Calculated properties

With PET-MAD-S 1.6 (machine-learned potential), we obtain for InGa2AlAs4 (P-42m) a unit cell volume of 193.4 Å³ and a number of atoms in the cell of 8.
With DFT-r2SCAN, we obtain for PtCuAl (P2/m) a volume of the conventional unit cell of 161.9 Å³, a number of formula units Z of 4 and a volume per atom of 13.49 Å³.
Calculations on LiSCN (No. 62) with r2SCAN+rVV10 yield a unit cell volume of 233.8 Å³ and a number of formula units Z of 4.
With DFT-PBE, we obtain for MgIrP₂ (No. 160) a unit cell volume (hexagonal axes) of 252.0 Å³ and a number of atoms in the cell of 12.
With SG4, we obtain for Y2BiPS2 (P-4m2) a cell volume V of 127.8 Å³, a number of formula units Z of 1 and a volume per atom of 21.30 Å³.
With DFT-r2SCAN, we obtain for Cu₂Sn₂P₃Sb (No. 5) a cell volume V of 365.6 Å³, a number of formula units Z of 2 and a volume per atom of 22.85 Å³.
Calculations on InGa₂PAs₂ (No. 8) with DFT (LDA) yield a cell volume V (12 atoms) of 273.3 Å³ and a volume per atom of 22.77 Å³.
Calculations on Cd₂In₃GaO₈ (No. 166) with MACE-MPA-0 (machine-learned potential) yield a conventional cell volume (hexagonal axes) of 579.1 Å³ and a number of formula units Z of 3.
Calculations on YOF (No. 129) with DFT-r2SCAN yield a unit cell volume of 69.86 Å³ and a number of atoms in the cell of 6.
Calculations on Ni₂Sc₂O₅ (No. 36) with r2SCAN+U yield a volume of the conventional unit cell of 366.1 Å³, a number of atoms in the cell of 36 and a volume per atom of 10.17 Å³.
With DFT-r2SCAN, we obtain for HgZn₂Te₃ (No. 20) a volume of the conventional unit cell (24 atoms) of 736.1 Å³.
With DFT-PBEsol, we obtain for Mg₂Ni₇ (No. 12) a cell volume V (18 atoms) of 216.2 Å³ and a volume per atom of 12.01 Å³.
With DFT-r2SCAN, we obtain for YRhN₂ (No. 166) a volume of the conventional unit cell (hexagonal axes, Z = 3) of 137.9 Å³ and a volume per atom of 11.49 Å³.
With PET-OMat-S (machine-learned potential), we obtain for ordered Al₀.₅Ga₀.₅Sb₀.₂₅As₀.₇₅ (No. 35) a unit-cell volume (16 atoms) of 403.8 Å³.
With WC, we obtain for LaNiCu2 (R3m) a volume of the conventional unit cell (hexagonal axes) of 205.9 Å³ and a number of atoms in the cell of 12.
With r2SCAN+rVV10, we obtain for Be(N₃)₂ (No. 115) a unit-cell volume of 81.20 Å³, a number of atoms in the cell of 7 and a volume per atom of 11.60 Å³.
With rev-vdW-DF2, we obtain for Te₂Se (No. 160) a unit-cell volume (hexagonal axes, Z = 3) of 277.7 Å³ and a volume per atom of 30.85 Å³.
With DFT-r2SCAN, we obtain for AuIn2GaO5 (P-6m2) a volume of the unit cell (Z = 1) of 116.5 Å³.
Calculations on Fe₆PtNi₅ (No. 123) with DFT-PBE yield a unit cell volume (12 atoms) of 142.0 Å³.
Calculations on Cu₃Ga (No. 47) with MACE-MPA-0 (machine-learned potential) yield a conventional cell volume (Z = 1) of 51.00 Å³ and a volume per atom of 12.75 Å³.
With DFT-r2SCAN, we obtain for SrMg2P2 (P-3m1) a unit cell volume (5 atoms) of 116.1 Å³.
Calculations on TlAuS₂ (No. 13) with r2SCAN+rVV10 yield a volume of the conventional unit cell (8 atoms) of 202.5 Å³.
Calculations on NbCl₂F₂ (No. 71) with r2SCAN+D4 yield a unit cell volume of 392.2 Å³ and a number of atoms in the cell of 20.
With DFT-PBEsol, we obtain for YB12 (Fm-3m) a cell volume of 414.8 Å³ and a number of formula units Z of 4.
With DFT-PBEsol, we obtain for ordered AgInS₀.₅Se₁.₅ (No. 5) a volume of the conventional unit cell (16 atoms) of 421.4 Å³.
With DFT-HSE06, we obtain for LaNbO4 (I41/a) a unit cell volume of 337.7 Å³, a number of formula units Z of 4 and a volume per atom of 14.07 Å³.
With DFT-PBE, we obtain for NbMn2Al (Fm-3m) a conventional cell volume (Z = 4) of 215.8 Å³.
With DFT-r2SCAN, we obtain for NaBe₄As₃ (No. 123) a volume of the conventional unit cell of 131.5 Å³, a number of formula units Z of 1 and a volume per atom of 16.44 Å³.
Calculations on ordered In₀.₅Ga₀.₅Te (No. 23) with r2SCAN+rVV10 yield a unit-cell volume of 479.0 Å³, a number of atoms in the cell of 16 and a volume per atom of 29.94 Å³.
Calculations on Sn5Si9 (R3m) with DFT-PBE yield a cell volume V (hexagonal axes, 42 atoms) of 1088 Å³.
With AM05, we obtain for NbWMo₂Si₈ (No. 119) a unit cell volume (Z = 2) of 323.5 Å³.
Calculations on TmBi2S4Br (P4/mmm) with DFT-r2SCAN yield a unit cell volume of 210.3 Å³ and a number of formula units Z of 1.